First-principles data

[DFT (r2SCAN)] Cu3AsSe3S (space group Cm), (001) surface, ending in CuAs over SeS and, on the other side, ending in 2 Se over 2 Cu: mean surface energy γ = 0.47 J/m^2, isotropic part of the mean tensile surface stress = 0.9 N/m
[DFT (r2SCAN)] L12 LaPd₃ (space group Pm3̄m, #221), (1 1 0) surface, terminated by LaPd over 2 Pd and, on the other side, terminated by 2 Pd over LaPd: mean surface energy γ = 1.43 J/m^2, isotropic part of the mean tensile surface stress = 0.8 N/m
[DFT (r2SCAN)] Cr₃Rh (space group Pm3̄n, #223), (1 1 1) surface, terminated by Rh over 3 Cr and, on the other side, terminated by 3 Cr over Rh: mean surface energy γ = 2.17 J/m^2, isotropic part of the mean tensile surface stress = 0.4 N/m
[DFT (r2SCAN)] Ca₁₀Pt₇Si₃ (space group P6₃/mcm, #193), (0001) surface, terminated by 2 Ca over 3 Pt and, on the other side, terminated by 3 Pt over 3 Ca: mean surface energy γ = 0.95 J/m^2, isotropic part of the mean tensile surface stress = 1.1 N/m
[r2SCAN+rVV10] AgHg₂InSe₄ (space group I4̄2m, #121), (1 1 0) surface, terminated by AgInSe₂ over Hg₂Se₂ and, on the other side, terminated by Hg₂Se₂ over AgInSe₂: mean surface energy γ = 0.39 J/m^2, isotropic part of the mean tensile surface stress = 0.4 N/m
[DFT (r2SCAN)] Y₂IrPtSi₄ (space group Amm2, #38), (0 0 1) surface, terminated by Pt over 2 Si and, on the other side, terminated by Y over Si: mean surface energy γ = 1.86 J/m^2, isotropic part of the mean tensile surface stress = 2.0 N/m
[DFT (r2SCAN)] A15 Ti₃Pt, (1 0 0) surface, terminated by Ti over Ti₂Pt and, on the other side, terminated by Ti₂Pt over Ti: mean surface energy γ = 2.24 J/m^2, isotropic part of the mean tensile surface stress = 2.5 N/m
[DFT (r2SCAN)] CaCu5-type NdPt₅, (101̄1) surface, terminated by a half layer of Pt over Pt and Pt and, on the other side, terminated by a half layer of Pt over NdPt₂: mean surface energy γ = 1.84 J/m^2, isotropic part of the mean tensile surface stress = 1.9 N/m